Computed values

rhombohedral AgNiPt$_{2}$ (space group R$\bar{3}$m, #166) was studied in DFT-r2SCAN, where its net spin moment equals 0.3 μB per atom. trigonal Al$_{4}$BaEuO$_{8}$ (space group P$\bar{3}$1m, #162) was studied in DFT-r2SCAN, where its net spin moment equals 0.5 μB per atom. trigonal Ac$_{3}$N$_{8}$NpP$_{2}$ (space group P$\bar{3}$m1, #164) was studied in DFT-r2SCAN, where its net spin moment equals 0.0 μB per atom. Within DFT-r2SCAN, monoclinic F$_{5}$PbYb (space group C2/c, #15) is found to have a net spin moment of 0.1 μB per atom. Within DFT-r2SCAN, orthorhombic EuK$_{4}$O$_{9}$Si$_{3}$ (space group Ama2, #40) is found to have a net spin moment of 0.4 μB per atom. Within r2SCAN+rVV10, rhombohedral CrMo$_{2}$Se$_{2}$Te$_{4}$ (space group R3m, #160) is found to have a net spin moment of 0.0 μB per atom. orthorhombic Be$_{2}$MgTe$_{3}$ (space group Imm2, #44) was studied in DFT-PBEsol, where its net spin moment equals 0.0 μB per atom. Within r2SCAN+rVV10, monoclinic C$_{10}$H$_{16}$CoN$_{2}$O$_{4}$S$_{4}$ (space group P2$_{1}$/c, #14) is found to have a net spin moment of 0.1 μB per atom. rhombohedral I$_{6}$Li$_{2}$MnPb (space group R3, #146) was studied in r2SCAN+U+rVV10, where its net spin moment equals 0.0 μB per atom. triclinic O$_{3}$W (space group P$\bar{1}$, #2) was studied in r2SCANh, where its net spin moment equals 0.0 μB per atom. Cu2ZnGeTe4 (space group I-42m) was studied in r2SCAN+rVV10, where its net spin moment equals 0.0 μB per atom. Within r2SCAN+rVV10, tetragonal Ba$_{4}$Sb$_{2}$Te (space group I$\bar{4}$2d, #122) is found to have a net spin moment of 0.0 μB per atom. Within DFT-r2SCAN, tetragonal ordered RhIn$_{0.75}$Al$_{0.25}$ (space group P4/mmm, #123) is found to have a net spin moment of 0.0 μB per atom. tetragonal Cu$_{2}$InSn (space group P4/mmm, #123) was studied in DFT-r2SCAN, where its net spin moment equals 0.0 μB per atom. Within DFT-r2SCAN, rhombohedral BeCu (space group R$\bar{3}$m, #166) is found to have a net spin moment of 0.0 μB per atom. Mg4ZnO5 (space group C2/m) was studied in DFT-HSE06, where its net spin moment equals 0.0 μB per atom. Within v2-sregTM, cubic GaMn (space group Pm$\bar{3}$m, #221) is found to have a net spin moment of 1.6 μB per atom. Within BEEF-vdW, monoclinic CrGe$_{2}$LiO$_{6}$ (space group P2$_{1}$/c, #14) (remark: in its own antiferromagnetic order) is found to have a net spin moment of 0.0 μB per atom. monoclinic C$_{2}$FeLa$_{2}$ (space group C2/m, #12) was studied in DFT-r2SCAN, where its net spin moment equals 0.0 μB per atom. Within r2SCAN+rVV10, Cs2NbCl6 (space group Fm-3m) is found to have a net spin moment of 0.1 μB per atom. monoclinic Ir$_{2}$MgNi (space group C2/m, #12) was studied in DFT-r2SCAN, where its net spin moment equals 0.3 μB per atom. rhombohedral Br$_{6}$Na$_{2}$PuTl (space group R3, #146) was studied in r2SCAN+U, where its net spin moment equals 0.5 μB per atom. Zr2Cr2CN3 (space group Imm2) (spins ferromagnetic) was studied in DFT-HSE06, where its net spin moment equals 0.3 μB per atom. orthorhombic La$_{5}$O$_{7}$S$_{6}$V$_{3}$ (space group Pmmn, #59) was studied in r2SCAN+rVV10 (remark: the magnetic order is undecided), where its net spin moment equals 0.2 μB per atom.